{"formula": "Hf–Al–O–N glass (31.7 at.% Hf, 7.9 at.% Al, 30.2 at.% O and 30.2 at.% N)", "xc": "r²SCAN+rVV10", "remark": "a learned potential made the glass", "average Born effective charge of Al [e]": 2.88, "average Born effective charge of Hf [e]": 4.80, "average Born effective charge of N [e]": -3.18, "average Born effective charge of O [e]": -2.62}